{"compound": "Ti₂NiAl₃", "space_group": "R-3m", "method": "r²SCAN+rVV10", "unit cell volume (hexagonal axes, Z = 3) [Å³]": 263.2, "volume per atom [Å³]": 14.62}
{"compound": "TiV2Ni6", "space_group": "Immm", "method": "DFT-r2SCAN", "volume of the unit cell (18 atoms) [Å³]": 206.5, "volume per atom [Å³]": 11.47}
{"compound": "ordered GeSe₀.₅Te₀.₅", "space_group": "R3m", "method": "DFT-HSE06", "unit cell volume (hexagonal axes, 12 atoms) [Å³]": 303.0}
{"compound": "Ba₂Lu₂O₅", "space_group": "Ima2", "method": "DFT-r2SCAN", "cell volume [Å³]": 640.4, "number of atoms in the cell": 36, "volume per atom [Å³]": 17.79}
{"compound": "HgZnO₂", "space_group": "I-42d", "method": "PET-OMAD-S (machine-learned potential)", "cell volume [Å³]": 228.0, "number of formula units Z": 4}
{"compound": "InTa₂Se₄", "space_group": "Imm2", "method": "r²SCAN+rVV10", "unit cell volume [Å³]": 340.9, "number of atoms in the cell": 14}
{"compound": "LuScS₂Br₂", "space_group": "Pmm2", "method": "r²SCAN+rVV10", "unit cell volume [Å³]": 158.7, "number of formula units Z": 1}
{"compound": "RbBiF₄", "space_group": "R-3m", "method": "SevenNet-l3i5 (machine-learned potential)", "cell volume V (hexagonal axes, Z = 3) [Å³]": 340.0}